First-principles data

K₃MgIn₃Cl₈ (space group R3̄m, no. 166) by r2SCAN+rVV10 -> E_hull 86 meV/atom, cohesive energy 3.25 eV per atom, calculated density 2.69 g cm⁻³
Ba₂Ca₃Sb₄ (space group P2₁/c, no. 14) by r2SCAN+rVV10 -> E_hull 0.0 meV/atom, cohesive energy 3.74 eV per atom, calculated density 4.82 g cm⁻³, formation enthalpy with spin-orbit coupling -1.269 eV per atom